| compound | space group | theory | result |
|---|---|---|---|
| Na4Mg(SCN)6 | P-31c | r²SCAN | root-mean-square displacement of Na along one axis at 298 K 0.189 Å; root-mean-square displacement of Mg along one axis at 298 K 0.134 Å; root-mean-square displacement of C along one axis at 298 K 0.147 Å; root-mean-square displacement of N along one axis at 298 K 0.168 Å; root-mean-square displacement of S along one axis at 298 K 0.172 Å |
| Ca4As2Se | Fd-3m | r2SCAN+rVV10 | root-mean-square displacement of Ca along one axis at 298 K 0.121 Å; root-mean-square displacement of As along one axis at 298 K 0.118 Å; root-mean-square displacement of Se along one axis at 298 K 0.127 Å |
| MgNi3B2 | P6422 | r²SCAN | root-mean-square displacement of Mg along one axis at 298 K 0.083 Å; root-mean-square displacement of Ni along one axis at 298 K 0.063 Å; root-mean-square displacement of B along one axis at 298 K 0.073 Å |
| orthorhombic perovskite terbium orthoferrite | - | r2SCAN+U | root-mean-square displacement of Tb along one axis at 298 K 0.067 Å; root-mean-square displacement of Fe along one axis at 298 K 0.062 Å; root-mean-square displacement of O along one axis at 298 K 0.075 Å |